Computed values

- GeScSbS4 (I-4m2): DFT (PBE) unit cell volume (Z = 2) 310.6 Å³
- Cd2Hg2S3Se (Pmm2): r2SCAN meta-GGA volume of the unit cell 212.3 Å³, number of formula units Z 1
- TaMo5 (Cmmm): DFT (PBE) volume of the conventional unit cell (Z = 2) 193.4 Å³
- Na3NiH5 (I4mm): r2SCAN meta-GGA volume of the unit cell 195.1 Å³, number of formula units Z 2, volume per atom 10.84 Å³
- AuH4WNTe4 (I-4): rev-vdW-DF2 volume of the unit cell (22 atoms) 464.3 Å³
- Te2O2F8 (P-1): r²SCAN+D4 cell volume (12 atoms) 168.8 Å³, volume per atom 14.07 Å³
- K2TeSe3 (P21/c): PET-OMAD-S (machine-learned potential) unit-cell volume 824.9 Å³, number of atoms in the cell 24, volume per atom 34.37 Å³
- Mg2La3In (Cmmm): DFT (PBEsol) unit cell volume 356.3 Å³, number of atoms in the cell 12
- Ca2AuN (Cmcm): PET-OMat-S (machine-learned potential) cell volume 323.1 Å³, number of atoms in the cell 16
- rocksalt TiC: rev-vdW-DF2 conventional cell volume 80.86 Å³, number of atoms in the cell 8
- NaNdBiI (P4/mmm): MACE-MPA-0 (machine-learned potential) unit cell volume (Z = 1) 139.2 Å³, volume per atom 34.79 Å³
- BaCdBiBr (P4/nmm): DFT (PBEsol) cell volume 250.4 Å³, number of formula units Z 2, volume per atom 31.29 Å³
- Ti2CoGa3 (P63/mmc): r²SCAN+rVV10 unit-cell volume (12 atoms) 170.7 Å³
- Ga3NAs2 (I-4m2): DFT (PBE) cell volume (12 atoms) 230.0 Å³
- GaAl3P2Sb2 (Amm2): r2SCAN meta-GGA unit cell volume 393.4 Å³, number of atoms in the cell 16
- 1T-ZrS2 (P-3m1): r²SCAN+rVV10 unit cell volume (3 atoms) 68.48 Å³